First-principles data

Calculations on CaYIr<sub>4</sub> (space group P-6m2, No. 187) with r2SCAN meta-GGA yield a net magnetic moment of 0.00 μB per formula unit. Calculations on SrZn<sub>13</sub>S<sub>14</sub> (space group P3, No. 143) with r2SCANh yield a net magnetic moment of 0.00 μB per formula unit. Calculations on Sr<sub>2</sub>CuPtO<sub>6</sub> (space group I4/m, No. 87) with r2SCAN meta-GGA yield a net magnetic moment of 3.0 μB per formula unit. Calculations on AuCrTe<sub>2</sub> (space group R-3m, No. 166) with AM05 (remark: other calculations of this phase find no net moment) yield a net magnetic moment of 3.02 μB per formula unit.